Calculated properties

[DFT (PBEsol)] TaVMoC2 [R3m]: volume per atom = 11 A^3/atom